In the lab, WCl6 (R-3) shows a standard entropy of 57 cal/(mol K) (298 K). When beta-WCl₆ is calculated with r2SCAN+rVV10, the vibrational entropy (50 K) is 41.3 J/(mol K), the vibrational entropy (100 K) is 96.6 J/(mol K), the vibrational entropy (200 K) is 183.4 J/(mol K), the vibrational entropy (298 K) is 244.3 J/(mol K), the vibrational entropy (600 K) is 360.5 J/(mol K) and the vibrational entropy (1000 K) is 448.7 J/(mol K).
When V4AlC2P (P-6m2) is calculated with r²SCAN, the energy above hull is 26 meV/atom, the cohesive energy is 5.80 eV/atom, the states at Fermi level is 0.41 per eV per atom, the unenhanced Sommerfeld coefficient is 7.84 mJ/(mol K²) and the density is 5.18 g/cm³.
When schiavinatoite (NbBO₄) is calculated with r2SCAN, harmonic, the ratio of the lowest phonon gap's upper edge to its lower (1 if there is no gap) by r2SCAN is 1.04, the zero-point energy by r2SCAN is 101.0 meV per atom and the vibrational entropy at 298 K by r2SCAN is 66.0 J/(mol K).
We ran r²SCAN on Ba6Pd2Pt (Pnnm) and found that its energy above hull is 5 meV/atom, its cohesive energy is 3.44 eV/atom, its states at Fermi level is 0.42 per eV per atom, its unenhanced Sommerfeld coefficient is 8.82 mJ/(mol K²), its density is 5.06 g/cm³ and its formation energy with spin-orbit coupling is -0.519 eV/atom.
When Tl₂Pd₃Se₂ (R3̄m, rhombohedral) is calculated with PBEsol+DMFT, the electronic heat capacity coefficient γ is 8.785 mJ/(mol K²).
When amorphous cobalt-zirconium-silicon-phosphorus (60 at.% Co, 15 at.% Zr, 5 at.% Si and 20 at.% P) is calculated with r²SCAN (remark: a learned potential made the glass), the vibrational entropy at 300 K is 3.39 k_B per atom and the zero-point energy is 40.9 meV/atom.
When CuIrCoSn (F-43m) is calculated with PBEsol+DMFT, the electronic heat capacity coefficient γ is 7.488 mJ/(mol K²).
When TaNbPd (P4/nmm) is calculated with PBEsol+DMFT, the electronic heat capacity coefficient γ is 5.487 mJ/(mol K²).
We ran first-order quasi-harmonic phonons in HSE06 (with r2SCAN's k-mesh correction) on Al₂InN₃ (Cmc2₁, orthorhombic) and found that its Reuss bulk modulus at 300 K by HSE06 is 183.4 GPa, its mean linear thermal expansion from 300 to 1000 K by HSE06 is 5.0 10⁻⁶/K, its mean linear thermal expansion at 300 K by HSE06 is 3.3 10⁻⁶/K, its mean Grüneisen parameter at 300 K by HSE06 is 0.80, its heat capacity at constant pressure at 300 K by HSE06 is 99.0 J/(mol K) and its thermal pressure coefficient at 300 K by HSE06 is 1.85 MPa/K.
We ran PBEsol on L12 SnPt3 (Pm-3m) and found that its mean linear thermal expansion coefficient at 300 K is 11.54 10⁻⁶/K, its mean Grüneisen parameter at 300 K is 3.162, its heat capacity at constant pressure at 300 K is 101.24 J/(mol K) and its entropy at 298.15 K is 173.84 J/(mol K).
When Eu2TlIn3 (P3m1) is calculated with r²SCAN, the energy above hull is 4 meV/atom, the cohesive energy is 2.86 eV/atom, the states at Fermi level is 0.16 per eV per atom, the unenhanced Sommerfeld coefficient is 2.28 mJ/(mol K²), the density is 8.26 g/cm³ and the formation energy with spin-orbit coupling is -0.609 eV/atom.
We ran PBEsol+DMFT on Mn₃CrMo₂ (R3̄m, rhombohedral) and found that its electronic heat capacity coefficient γ is 35.718 mJ/(mol K²).